r2SCAN run on NaInGe in F-43m finished: mean net atomic charge of Na from Bader analysis = 0.81 e, mean net atomic charge of In from Bader analysis = 0.20 e, mean net atomic charge of Ge from Bader analysis = -1.01 e
r2SCAN+rVV10 run on NaLiAc2Te4 in P2/m finished: mean net atomic charge of Na from Bader analysis = 0.85 e, mean net atomic charge of Li from Bader analysis = 0.92 e, mean net atomic charge of Ac from Bader analysis = 1.90 e, mean net atomic charge of Te from Bader analysis = -1.39 e